DFT results

| Compound | Space group | Case | Method | Result |
|---|---|---|---|---|
| Ca2PdPt | Fm-3m | - | r²SCAN | ΔE_hull 18 meV/atom; atomization energy per atom 4.31 eV per atom; density of states at the Fermi level 0.21 per eV per atom; unrenormalised electronic heat capacity coefficient 2.00 mJ/(mol K²); density ρ 7.54 g/cc; energy of formation including the spin-orbit interaction -0.785 eV per atom |
| epsilon-Co3N | - | -0.75% (11-20) biaxial strain | PBEsol+DMFT | coefficient of the T-linear term in the electronic heat capacity 40.68 mJ/(mol K²) |